Calculated properties

| compound | space group | theory | result |
|---|---|---|---|
| LaTiAl2O6 | I-42m | GGA-PBEsol | unit-cell volume 199.1 Å³; number of formula units Z 2 |
| ordered Hf0.875Ti0.125O2 | P-4m2, tetragonal | r2SCAN meta-GGA | unit cell volume (24 atoms) 260.9 Å³ |